At the r²SCAN level, Cd2 S1 Se1 (Cmmm) shows a volume of the conventional unit cell of 455.0 Å³, a number of formula units Z of 4 and a volume per atom of 28.43 Å³.
According to revTPSS, La1 Ru2 Sb2 (I4/mmm) has a volume of the unit cell of 214.6 Å³ and a number of formula units Z of 2.
At the PET-OMAD-S (machine-learned potential) level, D023 Pd3Tl shows a cell volume V (16 atoms) of 257.2 Å³.
According to PBE+D3(BJ), LiBeP (P4/nmm) has a unit-cell volume (6 atoms) of 73.84 Å³.
At the GFN1-xTB (tight binding) level, Mo1 S8 Sn1 W2 (P-6m2) (remark: doubtful: it relaxed to a cell whose proportions differ from the given one's by over 8%) shows a unit cell volume (Z = 1) of 205.0 Å³.
At the PBEsol level, Li1 Rh1 Sn1 Ti1 (F-43m) shows a volume of the conventional unit cell of 240.6 Å³ and a number of formula units Z of 4.
According to MACE-MPA-0 (machine-learned potential), La2ZnTiO6 (Fm-3m) has a cell volume of 496.0 Å³ and a number of formula units Z of 4.
At the r²SCAN level, Ni1 Sc2 Y1 (Cmcm) shows a cell volume of 362.9 Å³, a number of formula units Z of 4 and a volume per atom of 22.68 Å³.
At the HSE06+D3 level, Rh2 Sn1 V1 (I4/mmm) shows a cell volume of 116.6 Å³, a number of formula units Z of 2 and a volume per atom of 14.57 Å³.
At the PBEsol level, Ge1 Ti2 (I4/mcm) shows a cell volume V (12 atoms) of 189.5 Å³.
According to r²SCAN, Co1 Ge3 Mn2 (Cmmm) has a unit cell volume of 177.4 Å³, a number of formula units Z of 2 and a volume per atom of 14.78 Å³.
According to r²SCAN, Cd1 S4 Zn3 (Pm-3m) has a volume of the unit cell of 139.1 Å³ and a number of formula units Z of 1.
At the MACE-MPA-0 (machine-learned potential) level, ordered Sr0.5Ca0.5Al2O4 (F-43m) shows a unit-cell volume (56 atoms) of 646.2 Å³ and a volume per atom of 11.54 Å³.
At the r²SCAN level, Cd1 Pb1 S3 Sn1 (P3m1) shows a unit-cell volume of 142.6 Å³ and a number of atoms in the cell of 6.
At the r²SCAN+rVV10 level, lithium hexachloroniobate (LiNbCl6) (R-3) shows a unit-cell volume (hexagonal axes) of 550.3 Å³ and a number of atoms in the cell of 24.
At the HSE06 level, lithium rubidium sulfate (RbLiSO4) (F-43m) shows a conventional cell volume (28 atoms) of 457.0 Å³.
According to r²SCAN+U, Cd2 Na2 O3 (F-43m) has a cell volume (Z = 8) of 855.1 Å³.
At the PBE+U level, Co2 Gd2 Ni7 Sn1 (Cmmm) shows a volume of the conventional unit cell (Z = 2) of 351.6 Å³ and a volume per atom of 14.65 Å³.
At the r²SCAN+rVV10 level, Am1 Au1 Ba1 Se3 (Cmcm) shows a unit-cell volume (24 atoms) of 648.2 Å³.
At the r²SCAN+rVV10 level, Al2 As3 Ga1 (I-4m2) shows a volume of the unit cell of 271.9 Å³ and a number of formula units Z of 2.
According to PET-OMat-S (machine-learned potential), Nb2 Ru3 Sn2 (R3m) has a unit cell volume (hexagonal axes) of 375.7 Å³ and a number of atoms in the cell of 21.
According to PBEsol, nickel (Ni) (R-3m) has a volume of the unit cell (hexagonal axes) of 93.63 Å³ and a number of atoms in the cell of 9.
According to rev-vdW-DF2, Ni6 Sn1 Ta1 (P4/mmm) has a unit cell volume (Z = 1) of 99.68 Å³ and a volume per atom of 12.46 Å³.
According to r²SCAN, Ga4 Hf2 Ta3 (P21/c) has a volume of the conventional unit cell of 312.8 Å³, a number of formula units Z of 2 and a volume per atom of 17.38 Å³.
At the MACE-MPA-0 (machine-learned potential) level, TiNbN2 (P4/mmm) shows a unit cell volume of 41.12 Å³, a number of formula units Z of 1 and a volume per atom of 10.28 Å³.
At the rigid-ion Morse (force field) level, Al1 Mg1 O4 Sc1 (R3m) shows a volume of the conventional unit cell (hexagonal axes, Z = 3) of 225.9 Å³ and a volume per atom of 10.76 Å³.
At the r²SCAN level, lithium cobalt oxide (LiCoO2) (Fd-3m) shows a unit-cell volume of 506.2 Å³, a number of formula units Z of 16 and a volume per atom of 7.910 Å³.
According to PBE, defect chalcopyrite Hg2GeSe4 has a cell volume of 394.9 Å³ and a number of atoms in the cell of 14.
At the SevenNet-l3i5 (machine-learned potential) level, YPt2Sn (P63/mmc) shows a volume of the conventional unit cell (8 atoms) of 165.0 Å³.
According to r²SCAN, Cu2 O24 P6 Te1 Ti3 (R3) has a unit cell volume (hexagonal axes) of 1374 Å³ and a number of formula units Z of 3.
At the PBE level, antifluorite lithium telluride (Fm-3m) shows a unit cell volume (12 atoms) of 276.4 Å³ and a volume per atom of 23.03 Å³.
According to MACE-MPA-0+D3(BJ) (machine-learned potential), Al5 As6 In1 (Cm) has a conventional cell volume (Z = 2) of 565.6 Å³.